First-principles data

formula	space group	system	functional	remark	result	measured
MnInCrO4	#74	-	r2SCAN+U	-	site-averaged Mn spin moment (incl. induced contributions) 5 Bohr magnetons; site-averaged Cr spin moment (incl. induced contributions) 3 Bohr magnetons	-
MoCr3Ga2C2	P3m1	-	r2SCAN meta-GGA	-	bare intraband plasma frequency ħω_p 2.29 eV; lowest of the three principal unscreened plasma energies 1.05 eV; first (lowest) plasmon energy 19.25 eV; percentage of solar radiation absorbed by an opaque slab 46 %; visible light transmittance of a 10 nm film 21 %; energy width ΔE of the hyperbolic window 0.00 eV	-
barium magnesium fluoride	#36	substitutional S on the F site, crystallographic site 4a located at 0, 0.08, 0.55	r2SCAN with HSE06 band edges	further charges may be stable	emission bandwidth at 300 K for electron capture by a center of charge 0 0.67 eV	-
CsCuS6	#2	using the r2SCAN-rVV10 relaxed structure	CAM-B3LYP	-	theoretical bandgap 4.72 eV	band gap = 2.2 eV
LaSiP3	#33	-	r2SCAN meta-GGA	-	cell volume per atom 22.1 Å³ per atom	-
Hf2Pt9Cu	#123	-	r2SCAN meta-GGA	-	plasma frequency ω_p 4.04 eV; √⟨v_F²⟩ 3.62 ×10⁵ m/s; figure of merit ρ_0λ 12.0 ×10⁻¹⁶ Ω m²; lowest free-carrier plasma energy 3.44 eV; maximum plasma frequency 4.32 eV; ρλ product along the best axis 10.4 ×10⁻¹⁶ Ω m²	-
PtPo7O16	#5	-	HSE06 hybrid DFT	-	theoretical min. direct gap 3.15 eV	-
C	-	Fe migration by the interstitial mechanism, diamond-cubic, charge 0, unpaired electrons: 2	r2SCAN meta-GGA	-	ΔE_m for three-dimensional migration 1.11 eV	-
AgAuN4Te2	#2	+1.5% strain applied along the [010] axis	r2SCAN+D3(BJ)	doubtful: the cell isn't fully relaxed	lowest optical phonon frequency at Γ (imaginary shown as negative) 38.95 cm^-1	-
La(SO4)Br	C2/m	-	r2SCAN meta-GGA	-	formation energy from the elements -2.31 eV/atom	-
RhZn3	#139	-	r2SCAN meta-GGA	-	energy width ΔE of the hyperbolic window 0.00 eV; average interband ε₂ between 800 and 2500 nm 29	-
Bi3InSe6	R3m	-	r2SCAN+rVV10	-	specific heat at constant volume at 298 K 0.200 J/g·K	-
Ba2MgZrS5	#36	-	r2SCAN+rVV10	-	Bader partial charge averaged over Ba sites 1.48 e; Bader partial charge averaged over Mg sites 1.67 e; Bader partial charge averaged over Zr sites 2.21 e; Bader partial charge averaged over S sites -1.37 e	-
HgNiF6	R-3	-	r2SCAN+U	-	in-plane (ab) electron effective mass 4.1 m_e; electron m* (∥ c) 2.4 m_e	-
Ta2Ir2SnSi	Pm	-	r2SCAN shifted to the HSE06 gap	-	long-wavelength limit of the optical refractive index n_∞ 3.89; high-frequency relative permittivity 15.1; real part of the complex refractive index at 589 nm 4.70; birefringence in the long-wavelength limit 0.013; Δn(589 nm) 0.054; direct absorption onset at α = 1 μm⁻¹ 2.15 eV	-
Sr6CaSn(BO3)6	#148	-	r2SCAN meta-GGA	-	frequency-pressure slope of the highest phonon mode 3.8 cm-1/GPa; Grüneisen parameter of the highest-frequency mode 0.22; min. Grüneisen γ (modes ≥ 50 cm-1) -0.09; bulk modulus B 77 GPa	-
Gd2Mo4O15	#2	-	r2SCAN meta-GGA	-	first-order pressure coefficient of the electronic gap -6.1 meV/GPa; theoretical bandgap volume deformation potential α_V 0.38 eV; theoretical direct band gap deformation potential ∂E_g,dir/∂ln V 0.25 eV; normalized volume derivative of the magnetic moment, (V/M)(dM/dV) 0.01; modulus of hydrostatic compression 61.9 GPa	-
V5P2N	#55	-	r2SCAN meta-GGA	-	density of states at the Fermi level 0.49 per eV per atom	-
rocksalt tin(II) telluride	#225	isolated Cu solute atom	r2SCAN+rVV10	it replaces Sn	heat of solution ΔH_sol at the solubility limit 0.43 eV; solute relaxation volume -20.4 Å³ per solute atom	-
MgCd4Se5	#82	-	r2SCAN+rVV10 shifted to the HSE06 gap	-	theoretical absorption threshold measured from the band-gap energy 0.02 eV; direct absorption onset at α = 10 μm⁻¹ 3.18 eV; linear absorption coefficient (direct transitions, 589 nm) 3.1 per μm; ideal solar cell efficiency for a 0.5 μm thick absorber with direct absorption only 23.0 %	-
R-3m PdCoO2(01-12) on Pm-3m LiTl(110)	-	-	r2SCAN+rVV10	-	work of separation 2.15 J/m^2; shortest nearest-neighbor distance across the interface 1.89 Å; Φ(PdCoO2) − Φ(LiTl) 1.52 eV	-
NiRh4Zn	C2/m	-	r2SCAN meta-GGA	-	magnetic moment 0.36 μB/atom	-
KBiF6	Ia-3	-	r2SCAN meta-GGA	-	splitting of the top two valence bands 0.00 eV	-
AcZnIO6	#149	-	r2SCAN meta-GGA	-	in-plane (ab) electron effective mass 0.59 m_e; electron m* (∥ c) 0.54 m_e	-
(10-11) LaTaGe3 surface	#194	outermost layer 2 Ge, subsurface Ta	r2SCAN meta-GGA	-	WF 4.77 eV	-
Ni2FeGe	#216	-	r2SCAN meta-GGA	-	cell volume per atom 11.5 Å³ per atom	-
PbCuOsO5	#15	-	r2SCAN+U	-	EFG V_zz (Pb) 19.6 ×10²¹ V/m²; EFG V_zz (Cu) -3.27 ×10²¹ V/m²; Cu quadrupolar asymmetry parameter η_Q 0.52; unsigned quadrupole coupling constant (QCC) of Cu 17.4 MHz; position of the highest-frequency peak in the copper NQR spectrum 9.08 MHz	-
antimony sulfobromide	#62	mobile electrons	HSE06 + SOC	-	S at carrier concentration 1e+18 cm⁻³ and T = 900 K -662 μV K⁻¹; S at carrier concentration 1e+19 cm⁻³ and T = 900 K -464 μV K⁻¹; S at carrier concentration 1e+20 cm⁻³ and T = 900 K -266 μV K⁻¹; S at carrier concentration 1e+21 cm⁻³ and T = 900 K -80 μV K⁻¹	-
C14H10CdN2O5	#13	-	r2SCAN+rVV10 shifted to the HSE06 gap	-	n(589 nm) nearly ⊥ ab 1.58; refractive index n along [010] at λ = 589 nm 2.08; real part of the refractive index at 589 nm with the electric field 4° off the a axis 2.32	-
cadmium telluride	-	Cd monovacancy paired with substitutional F on the Te site	HSE06 hybrid DFT	-	metastable transition level ε(+/0) measured from the VBM 0.48 eV; metastable transition level ε(+/0) measured down from the CBM 1.03 eV; metastable transition level ε(0/−) measured from the VBM 0.19 eV; metastable transition level ε(0/−) measured down from the CBM 1.32 eV	-
Ta5WFe4	P4/mmm	at 3 GPa	HISS	-	theoretical bandgap 0.00 eV	-
SrCaCdAs2	Cmc21	-	r2SCAN+rVV10	-	c-axis hole mass m_h,c 0.32 m_e; hole effective mass along the a axis 0.47 m_e; m*_h,b 0.71 m_e	-